Simulation summary

Task: estimate the PET-MAD-S 1.6 (machine-learned potential) result for Y4InAl2N7 (R3m).
Answer: volume of the unit cell (hexagonal axes) 524.9 Å³ and number of atoms in the cell 42

Task: estimate the r2SCAN result for RbKV₂O₆ (C2/c).
Answer: volume of the unit cell 710.0 Å³ and number of atoms in the cell 40

Task: estimate the r2SCAN result for 2H-germanium carbide.
Answer: volume of the unit cell (4 atoms) 47.70 Å³

Q: What does r2SCAN give for CsAlGeSi₄ (Ama2)?
A: The volume of the unit cell is 668.1 Å³ and the number of atoms in the cell is 28.

Task: estimate the r2SCAN result for Bi3NbO8 (P-1).
Answer: volume of the unit cell (12 atoms) 173.4 Å³ and volume per atom 14.45 Å³

Task: estimate the MACE-MPA-0 (machine-learned potential) result for Ga₂In₂AlN₅ (R-3m).
Answer: volume of the unit cell (hexagonal axes) 323.1 Å³ and number of formula units Z 3

Task: estimate the PET-OMat-S (machine-learned potential) result for MgZrAg (P4/nmm).
Answer: volume of the unit cell 124.6 Å³ and number of atoms in the cell 6

Q: What does optPBE-vdW give for CsBe₂Cl₅ (C2)?
A: The volume of the unit cell is 405.5 Å³ and the number of formula units Z is 2.

Task: estimate the PBEsol result for TiW₃ (Cmmm).
Answer: volume of the unit cell (Z = 2) 125.3 Å³

Q: What does PBEsol+U give for SrMgHfTiO6 (F-43m)?
A: The volume of the unit cell is 499.3 Å³, the number of atoms in the cell is 40 and the volume per atom is 12.48 Å³.

Task: estimate the r2SCAN result for Ba₃Sb₂O₆ (P-1).
Answer: volume of the unit cell (33 atoms) 671.9 Å³

Task: estimate the PBE result for In₄GaNAs₄ (I4mm).
Answer: volume of the unit cell 430.0 Å³ and number of formula units Z 2

Task: estimate the PBE result for ilmenite-type zinc metasilicate.
Answer: volume of the unit cell (hexagonal axes) 280.4 Å³, number of atoms in the cell 30 and volume per atom 9.348 Å³

Q: What does r2SCAN give for Mg2MnPd5 (Pbam)?
A: The volume of the unit cell (16 atoms) is 243.7 Å³.

Q: What does MACE-MPA-0 (machine-learned potential) give for KLaZr₂O₆ (Amm2)?
A: The volume of the unit cell (20 atoms) is 294.9 Å³.

Task: estimate the PBEsol result for CrMoN2 (P-3m1).
Answer: volume of the unit cell (Z = 1) 35.47 Å³